Computed values

Measurements on SiO2 (quartz, P3121) find a surface energy of 0.41 J/m² ((10-11) face, 77 K). At the r²SCAN level, β-tridymite silica(10-11) surface (space group P63/mmc) (remark: may be polar) shows a surface energy of 1.25 J/m2.
According to r²SCAN+U shifted to the HSE06 gap, monoclinic manganese metavanadate has a refractive index at long wavelengths of 2.46, an electronic permittivity of 6.03, a refractive index at 589 nm of 2.69, a birefringence at long wavelengths of 0.288, a birefringence at 589 nm of 0.399 and an onset of direct absorption at 1 per μm of 2.36 eV.
At the r²SCAN + SOC level, CB electrons in SbB3O6 (space group C2) shows a Seebeck coefficient at 300 K (doping 1e+18 per cm³) of -488 μV/K, a Seebeck coefficient at 300 K (doping 1e+19 per cm³) of -293 μV/K, a Seebeck coefficient at 300 K (doping 1e+20 per cm³) of -120 μV/K and a Seebeck coefficient at 300 K (doping 1e+21 per cm³) of -31 μV/K.
According to r²SCAN, MgS2 (space group Pa-3) has an energy above hull of 5 meV/atom, a cohesive energy of 3.65 eV/atom and a density of 2.58 g/cm³.
At the r²SCAN+rVV10 with HSE06 band edges level, CdPSe3/ZrNCl bilayer shows an electron barrier from the lower sheet into the upper of 0.673 eV.
At the r²SCAN+U level, Mn2AcBa3O8 (space group Amm2) shows a mean Bader basin volume (Ba) of 22.3 Å³, a mean Bader basin volume (Mn) of 7.3 Å³, a mean Bader basin volume (Ac) of 21.8 Å³ and a mean Bader basin volume (O) of 13.1 Å³.
At the PBEsol level, NiRhP(100) surface (space group P4/nmm) (8.7 Å film) shows a work function of 5.08 eV.
According to r²SCAN+rVV10, RuTa2Te4 (space group P-1) has an elastic constant (C45) of 3.7 GPa, an elastic constant (C46) of 2.0 GPa and an elastic constant (C56) of 0.1 GPa.